C2CoLa (space group Amm2) by HSE → calculated band gap 0.0 eV
molybdenum sulfide selenide (MoSeS) (space group P-3m1), nitrogen on the sulfur site, in the growth that favours it most by r2SCAN+rVV10 with HSE06 band edges → formation energy with Fermi level at valence band top (charge 0) 1.64 eV, formation energy with Fermi level at valence band top (charge -1) 1.94 eV
CdInPSe (space group R3m) by HSE06 with spin–orbit coupling → undoped Seebeck coefficient with scattering by density of states (900 K) -715 μV/K
GeP2Sc4 (space group Cmcm) by r²SCAN → elastic constant (C11) 151 GPa, elastic constant (C12) 66.1 GPa, elastic constant (C13) 51.0 GPa, elastic constant (C22) 127 GPa, elastic constant (C23) 68.1 GPa, elastic constant (C33) 154 GPa
FeRu4CoAl6 (space group Amm2) by r2SCAN+rVV10 (remark: not the ground state) → net magnetic moment 0.2 μB per atom
P6322 BaAl2O4(0001) on F-43m InSb(111)A by r2SCAN+rVV10 with HSE06 band edges → valence offset (film less substrate) -4.14 eV, conduction offset (film less substrate) 1.40 eV
P2S7 (space group P2_1/c), arsenic on the sulfur site, site 4e at 0.4 0.74 0.66 by r2SCAN+rVV10 with HSE06 band edges → zero phonon line (hole capture at charge -1) 1.91 eV, relaxation energy (hole capture at charge -1) 0.29 eV, mean phonon energy (hole capture at charge -1) 47 meV, classical barrier to nonradiative capture (hole capture at charge -1) 2.28 eV, emission peak if radiative (hole capture at charge -1) 1.62 eV, emission width at 300 K (hole capture at charge -1) 0.32 eV
CuAl6(PO4)4(OH)8·4H2O (space group P-1) by r2SCAN+U → nearest neighbours (H–O) 0.97 Å, nearest neighbours (P–O) 1.52 Å, nearest neighbours (Al–O) 1.81 Å, nearest neighbours (Cu–O) 1.90 Å
Ba2Mn2S5 (space group C2/m) by HSE → calculated least direct gap 0.82 eV
F6MnNaRb2, (100) thin film, about 12 Å thick, with Br for the outermost F by r²SCAN → calculated band gap 0.0 eV
BGGSe (BaGa2GeSe6) (space group P1), p-type carriers by HSE06 with spin–orbit coupling → Seebeck coefficient at 300 K (doping 1e+18 per cm³) 498 μV/K, Seebeck coefficient at 300 K (doping 1e+19 per cm³) 307 μV/K, Seebeck coefficient at 300 K (doping 1e+20 per cm³) 161 μV/K, Seebeck coefficient at 300 K (doping 1e+21 per cm³) 90 μV/K
FrNpS2 (space group P63/mmc) by r2SCAN+rVV10 → electron density of states mass 0.77 m_e, effective density of conduction states at 300 K 1.7e+19 per cm³, distance to the next conduction band of its spin 0.04 eV, hole mass 0.88 m_e, hole density of states mass 2.8 m_e, effective density of valence states at 300 K 1.2e+20 per cm³
AgY4Zn (space group P4/mmm) by GGA-PBEsol → lowest optical phonon at the zone centre (negative if imaginary) 62.36 cm⁻¹, resistivity from phonons at 300 K (in the basal plane) 86.80 μΩ cm, resistivity from phonons at 300 K (along c) 442.0 μΩ cm, electron-phonon coupling constant λ 0.967, electrons' mean free path at 300 K 1.773 nm
CuIn3Sn (space group C2/m) by r²SCAN → calculated band gap with spin-orbit coupling 0.00 eV
Y2Co3Ge (space group R-3m) by r²SCAN → Curie Weiss temperature 1130 K
InLa2N5Sc2 (space group R3m) by GGA-PBEsol → mean electron effective mass 0.45 electron masses
C20H13BrO2S (space group P-1) by r2SCAN+rVV10 → volume 10 Å³ per atom
Bi2O7Sr2 (space group Imma) by r²SCAN → nearest neighbours (Bi–O) 2.05 Å, nearest neighbours (Sr–O) 2.40 Å
Ge4Pd4Tm3 (space group Immm) by r²SCAN → mean Bader charge (Tm) 1.66 e, mean Bader charge (Pd) -0.70 e, mean Bader charge (Ge) -0.55 e
GeHfRh (space group Pnma) by r²SCAN → formation energy -0.9 eV per atom
IrSSb (space group Pbca), vacant antimony site by r2SCAN with HSE06 band edges (remark: further charges may be stable) → zero phonon line (hole capture at charge -1) 1.11 eV, relaxation energy (hole capture at charge -1) 0.07 eV, emission peak if radiative (hole capture at charge -1) 1.04 eV, emission width at 300 K (hole capture at charge -1) 0.14 eV
Fe7Pt6 (space group R-3m), (10-17) surface by r²SCAN → surface energy 2.1 J/m²
Mn3O7Zn (space group R-3) by r2SCAN with spin–orbit coupling → orbital moments (spins along a, Mn) -0.014 μB
Ca7Cu8O16Zn (112) (space group P4mm) by r²SCAN → surface energy 1.1 J/m²